- ferroelectric orthorhombic hafnium(IV) oxide, Si–Si defect pair (Si_{Hf}–Si_{Hf}): hybrid DFT (HSE06) (remark: shallow levels aren't counted) most negative stable charge state -2 e
- ordered Hf₀.₅Zr₀.₅O₂ (Pc), Al–Al defect pair (Al_{Hf}–Al_{Zr}), ordered alloy: hybrid DFT (HSE06) (remark: shallow levels aren't counted) most negative stable charge state -2 e
- anatase (titanium(IV) oxide), F–Mg defect pair (F_{O}–Mg_{Ti}): hybrid DFT (HSE06) (remark: shallow levels aren't counted) most negative stable charge state -1 e
- θ-aluminum(III) oxide, Hf–Hf defect pair (Hf_{Al}–Hf_{Al}): hybrid DFT (HSE06) (remark: the host may rearrange around Hf_Al–Hf_Al(-2); shallow levels aren't counted) most negative stable charge state -2 e
- InP (indium monophosphide), C–Mg defect pair (C_{P}–Mg_{In}): hybrid DFT (HSE06) (remark: shallow levels aren't counted) most negative stable charge state -2 e
- hexagonal La2O3 (P-3m1), Y on La's site next to a vacancy of La: hybrid DFT (HSE06) (remark: shallow levels aren't counted) most negative stable charge state -3 e
- sinoite (disilicon dinitride oxide), O-on-N antisite: hybrid DFT (HSE06) (remark: some electrons of O_N(-3) may be the host's own; shallow levels aren't counted) most negative stable charge state -3 e
- InGaZnO₄ (indium gallium zinc oxide) (P2/m), Li–vacancy defect pair (Li_{Zn}–Va_{Ga}), ordered alloy: hybrid DFT (HSE06) (remark: Li_Zn–v_Ga(-4) can rearrange into a lower defect; Li_Zn–v_Ga(-4) may not be converged; Li_Zn–v_Ga can rearrange into a lower defect; shallow levels aren't counted) most negative stable charge state -4 e